| crystal | method | remark | result |
|---|---|---|---|
| Rh(001)/B-terminated aluminium diboride-structured NbB2(0001) stack | r²SCAN+rVV10 | this method failed its lab check | work of separation W_sep 5.22 J m⁻²; min(W_sep, 2γ_metal) 5.22 J m⁻²; Young–Dupré contact angle 46 ° |
| α-V3S(110)/fcc Cu(111) interface | r²SCAN+rVV10 | - | work of separation W_sep 3.12 J m⁻²; smallest cross-interface atomic separation 2.51 angstrom; contact potential difference -0.860 eV |
| SiC(110) [F-43m]/orthorhombic YF3(010) interface | r²SCAN+rVV10 | - | work of separation W_sep 1.61 J m⁻²; smallest cross-interface atomic separation 1.75 angstrom; interface dipole 1.38 eV |
| Rh(111) on TiN(110) (rock salt structure) | r²SCAN+rVV10 | - | work of separation W_sep 4.17 J m⁻²; min(W_sep, 2γ_metal) 4.17 J m⁻²; Young–Dupré contact angle 55.8 °; interfacial separation 2.03 angstrom |
| P-3m1 SrMg2N2(0001) on Cmcm DyCl3(001), fit 2 | r²SCAN+rVV10 | - | work of separation W_sep 0.241 J m⁻²; smallest cross-interface atomic separation 2.75 angstrom; interface dipole -0.718 eV |
| orthorhombic RuB2(001)/orthorhombic PdSe2(001) interface | r²SCAN+rVV10 | this method failed a lab check: work of separation | work of separation W_sep 1.71 J m⁻² |
| tetragonal Ta2B(001)/cubic SrZrO3(100) interface | r²SCAN+rVV10 | this method failed a lab check: work of separation | work of separation W_sep 2.50 J m⁻² |
| body-centered cubic K(110)/cubic YB12(110) interface, coincidence cell 3 | r²SCAN+rVV10 | - | work of separation W_sep 1.43 J m⁻²; smallest cross-interface atomic separation 2.91 angstrom; contact potential difference -2.87 eV |
| face-centered cubic Pt(111)/hexagonal CdS(0001)A interface | r²SCAN+rVV10 | this method failed a lab check: work of separation | work of separation W_sep 2.01 J m⁻² |
| R-3m Ti8C5(01-12) on Im-3m W(100) | r²SCAN+rVV10 | - | work of separation W_sep 6.42 J m⁻²; smallest cross-interface atomic separation 2.02 angstrom; contact potential difference -0.393 eV |
| Ca(111)/N-terminated ε-Fe2N-structured Ta2N(11−21) stack | r²SCAN+rVV10 | - | work of separation W_sep 1.83 J m⁻²; min(W_sep, 2γ_metal) 1.12 J m⁻²; Young–Dupré contact angle 0 °; interfacial separation 1.54 angstrom |
| CsCl-type HoMg(100)/B1 ErAs(100) interface | r²SCAN+rVV10 | - | work of separation W_sep 1.60 J m⁻²; smallest cross-interface atomic separation 2.83 angstrom; contact potential difference -1.04 eV |
| hexagonal CdS(10-10)/cubic spinel ZnAl2S4(111) interface, coincidence cell 2 | r²SCAN+rVV10 | - | work of separation W_sep 1.00 J m⁻²; smallest cross-interface atomic separation 2.17 angstrom; interface dipole 0.986 eV |
| Fm-3m SrSe(100) on Pnnm In4Te3(010) | r²SCAN+rVV10 | - | work of separation W_sep 0.273 J m⁻²; smallest cross-interface atomic separation 3.35 angstrom; interface dipole -0.953 eV |
| Immm V3B4(001) on I-42d AgAlTe2(110) | r²SCAN+rVV10 | this method failed a lab check: work of separation | work of separation W_sep 2.26 J m⁻² |
| P63/mmc Tm(10-10) on F-43m ZnS(100) | r²SCAN+rVV10 | this method failed a lab check: work of separation | work of separation W_sep 2.85 J m⁻² |
| I-42d ZnSnAs2(101) on Fm-3m Li2O(111) | r²SCAN+rVV10 | - | work of separation W_sep 0.340 J m⁻²; smallest cross-interface atomic separation 1.97 angstrom; interface dipole 1.51 eV |
| monoclinic Cu2SnS3(010)/cubic Ge(110) interface | r²SCAN+rVV10 | - | work of separation W_sep 1.77 J m⁻²; smallest cross-interface atomic separation 2.35 angstrom; interface dipole 0.498 eV |
| cubic TiN(100)/B1 TbTe(100) interface | r²SCAN+rVV10 | - | work of separation W_sep 1.19 J m⁻²; smallest cross-interface atomic separation 2.39 angstrom; contact potential difference -0.472 eV |
| tetragonal LaOBr(001)/cubic IrP3(100) interface | r²SCAN+rVV10 | - | work of separation W_sep 0.265 J m⁻²; smallest cross-interface atomic separation 3.34 angstrom; interface dipole -0.0718 eV |
| monoclinic ZrO2(11-1)/cubic K2PdCl6(100) interface | r²SCAN+rVV10 | - | work of separation W_sep 0.50 J m⁻²; smallest cross-interface atomic separation 2.51 angstrom; interface dipole 1.86 eV |
| cubic AgBr(100)/orthorhombic BaNb2O6(001) interface | r²SCAN+rVV10 | - | work of separation W_sep 0.672 J m⁻²; smallest cross-interface atomic separation 2.23 angstrom; interface dipole 1.06 eV |
| face-centered cubic Rh(111)/body-centered cubic W(110) interface, coincidence cell 2 | r²SCAN+rVV10 | - | work of separation W_sep 5.95 J m⁻²; smallest cross-interface atomic separation 2.44 angstrom; contact potential difference 0.295 eV |
| F-43m GaAs(110) on F-43m LiZnP(110) | r²SCAN+rVV10 | - | work of separation W_sep 1.54 J m⁻²; smallest cross-interface atomic separation 2.41 angstrom; interface dipole 0.850 eV |